r²SCAN run on Ag2GeF7 (C2/c) finished: Weiss temperature = 365 K
r²SCAN run on Ti2NbO6 (Cmmm, #65) finished: formation energy = -3.14 eV/atom